{"compound": "COS", "space_group": "R3m", "method": "r²SCAN+D3(BJ)", "volume of the conventional unit cell (hexagonal axes) [Å³]": 187.4, "number of formula units Z": 3}
{"compound": "La₃MgAlS₇", "space_group": "P6₃", "method": "HSEsol", "unit cell volume [Å³]": 535.4, "number of atoms in the cell": 24}
{"compound": "MoCu", "space_group": "P4/mmm", "method": "r²SCAN", "volume of the unit cell [Å³]": 27.13, "number of atoms in the cell": 2}
{"compound": "HgZrH6", "space_group": "R-3m", "method": "PET-MAD-S 1.6 (machine-learned potential)", "volume of the unit cell (hexagonal axes, Z = 3) [Å³]": 191.2}
{"compound": "YMgIn", "space_group": "P-62m", "method": "r²SCAN", "cell volume (Z = 3) [Å³]": 228.7}
{"compound": "Mg2Zn3Ga4", "space_group": "Fmmm", "method": "r²SCAN", "conventional cell volume [Å³]": 616.2, "number of atoms in the cell": 36}
{"compound": "TiCoNiAl", "space_group": "P4₂22", "method": "GGA-PBEsol", "cell volume V (Z = 4) [Å³]": 195.8}
{"compound": "Hg₂CdO₂(SO₄)", "space_group": "P-1", "method": "r²SCAN+rVV10", "cell volume [Å³]": 288.0, "number of formula units Z": 2}
{"compound": "LaNiAs", "space_group": "P63/mmc", "method": "GGA-PBEsol", "cell volume (12 atoms) [Å³]": 238.7, "volume per atom [Å³]": 19.89}
{"compound": "RbLaIrO₄", "space_group": "I4mm", "method": "GGA-PBE", "cell volume (14 atoms) [Å³]": 203.4}
{"compound": "ZnS", "space_group": "P6422", "method": "r²SCAN", "cell volume [Å³]": 106.5, "number of atoms in the cell": 6}
{"compound": "Pd2Si", "space_group": "P-62m", "method": "revTPSS", "volume of the unit cell [Å³]": 124.6, "number of atoms in the cell": 9, "volume per atom [Å³]": 13.84}
{"compound": "Cd₂ZnSeTe₂", "space_group": "C222", "method": "PET-OMAD-S (machine-learned potential)", "unit cell volume (Z = 2) [Å³]": 321.0, "volume per atom [Å³]": 26.75}
{"compound": "TaVSi", "space_group": "P-62m", "method": "HSE", "volume of the conventional unit cell [Å³]": 132.2, "number of atoms in the cell": 9, "volume per atom [Å³]": 14.68}
{"compound": "K4AsP3H4", "space_group": "P1", "method": "PET-MAD-S 1.6 (machine-learned potential)", "unit cell volume (12 atoms) [Å³]": 314.0}
{"compound": "YNiAu", "space_group": "C2/m", "method": "r²SCAN", "volume of the conventional unit cell (Z = 4) [Å³]": 224.3}
{"compound": "Cd3ZnSe2Te2", "space_group": "R3m", "method": "LDA", "volume of the conventional unit cell (hexagonal axes) [Å³]": 678.5, "number of formula units Z": 3}
{"compound": "Ta₃Co₇FeAl", "space_group": "P3m1", "method": "r²SCAN", "unit cell volume (12 atoms) [Å³]": 153.1}
{"compound": "Pd₄GaSn₂", "space_group": "P1", "method": "r²SCAN", "unit-cell volume [Å³]": 241.2, "number of formula units Z": 2, "volume per atom [Å³]": 17.23}
{"compound": "Zr₂BCl₂", "space_group": "R-3m", "method": "r²SCAN+rVV10", "unit cell volume (hexagonal axes, Z = 3) [Å³]": 287.9}
{"compound": "InGaN2", "space_group": "P-4m2", "method": "GGA-PBE", "volume of the unit cell [Å³]": 55.23, "number of formula units Z": 1, "volume per atom [Å³]": 13.81}
{"compound": "Lu2ScBi3", "space_group": "P63/mcm", "method": "r²SCAN", "volume of the conventional unit cell [Å³]": 354.4, "number of atoms in the cell": 12}
{"compound": "Ca₃Cr₂Ti₃O₁₂", "space_group": "Ia-3d", "method": "r²SCAN+U", "unit cell volume [Å³]": 1934, "number of formula units Z": 8}
{"compound": "Au2Cu2Sn", "space_group": "I4mm", "method": "LDA", "volume of the conventional unit cell [Å³]": 156.7, "number of atoms in the cell": 10}